DFT results

| crystal | symmetry | functional | elastic constant (C11) [GPa] | elastic constant (C12) [GPa] | elastic constant (C13) [GPa] | elastic constant (C22) [GPa] | elastic constant (C23) [GPa] | elastic constant (C33) [GPa] |
|---|---|---|---|---|---|---|---|---|
| HfZrTi2N4 | P2/m | DFT (r2SCAN) | 500 | 155 | 174 | 487 | 167 | 468 |